HSE06 run on monoclinic Te3SeO8 in C2 finished: calculated VBM–CBM gap = 4.14 eV
LAK run on orthorhombic Y2Se2Te in Immm finished: calculated VBM–CBM gap = 1.96 eV
GW (G₀W₀@HSE06) run on monoclinic AuAlS2 in C2/c finished: calculated VBM–CBM gap = 1.56 eV
LDA+U run on trigonal Ba2MnO3 in P-3m1, under an applied pressure of 16 GPa finished: calculated VBM–CBM gap = 0.60 eV
HSE06 run on triclinic C9H10ClFO2S in P-1 finished: calculated VBM–CBM gap = 4.91 eV
HSE06 run on La3NbO7 in Pnma, +2.4% biaxial strain in the (100) plane, other dimensions held finished: calculated VBM–CBM gap = 4.54 eV; vs lab value: unstrained La3NbO7 (phase not stated): band gap = 3.9 eV (powder)
HSE06 run on zinc-blende germanium carbide finished: calculated VBM–CBM gap = 2.39 eV
optPBE-vdW run on PdCo7Ge4 in P-3m1 finished: calculated VBM–CBM gap = 0.00 eV
HSE06 run on orthorhombic Y4SiBr6 in Pbam finished: calculated VBM–CBM gap = 0.00 eV
HSE06 run on tetragonal TiNi6Sn in P4/mmm finished: calculated VBM–CBM gap = 0.00 eV
HSE06 run on Bi2Sb4O8S in P-1 finished: calculated VBM–CBM gap = 3.01 eV
HSE06 run on triclinic MnC6H2O4N2·2H2O in P-1 finished: calculated VBM–CBM gap = 2.30 eV
HSE06 run on CuCoF5 in C2/c finished: calculated VBM–CBM gap = 3.76 eV
r2SCAN+rVV10 run on LaCuSe2 in P21/c finished: calculated VBM–CBM gap = 0.21 eV
HSE06 run on Cu3Mn3Te8 in R-3m finished: calculated VBM–CBM gap = 0.00 eV
HSE06 run on Sr2SnSe5 in P21212 finished: calculated VBM–CBM gap = 1.75 eV
r2SCAN run on orthorhombic KAmPO4 in Pnma finished: calculated VBM–CBM gap = 1.11 eV
r2SCANh run on tetragonal GaGeAs in P41212 finished: calculated VBM–CBM gap = 1.48 eV
r2SCAN run on tetragonal HfZrGa2 in I-4m2 finished: calculated VBM–CBM gap = 0.00 eV
HSE06 run on triclinic C36H28N2NiO2 in P-1 finished: calculated VBM–CBM gap = 2.66 eV
r2SCAN run on monoclinic K14In4O13 in P21/c finished: calculated VBM–CBM gap = 2.39 eV
r2SCAN run on tetragonal FeRh5Pt2 in I4/mmm finished: calculated VBM–CBM gap = 0.00 eV
HSE06 run on orthorhombic In2GaBr3 in Immm finished: calculated VBM–CBM gap = 1.56 eV
SCAN run on trigonal CuAs in P-3m1 finished: calculated VBM–CBM gap = 0.00 eV
PBEsol run on orthorhombic MnB4 (manganese tetraboride) in Immm, (001) in-plane biaxial strain of +1% finished: calculated VBM–CBM gap = 0.00 eV
HSE06 run on orthorhombic Ca4N2Se in Cmcm, under an applied pressure of 5 GPa finished: calculated VBM–CBM gap = 1.84 eV
HSE06 run on tetragonal V6Zn2C in I4/mmm finished: calculated VBM–CBM gap = 0.00 eV
r2SCAN run on rhombohedral TiZr5C3 in R3, at the lattice parameters of TiTa5C3 finished: calculated VBM–CBM gap = 0.00 eV
r2SCAN+U run on tetragonal Nb2VO3 in P4/mmm, spin polarization neglected finished: calculated VBM–CBM gap = 0.00 eV
HSE06 run on orthorhombic Cs2CuVSe4 in Fddd finished: calculated VBM–CBM gap = 1.97 eV
r2SCAN+rVV10 run on monoclinic Pb2ZrO5 in P21 finished: calculated VBM–CBM gap = 1.37 eV
r2SCAN+D3(BJ) run on monoclinic Bi2S2Te in C2/m finished: calculated VBM–CBM gap = 1.49 eV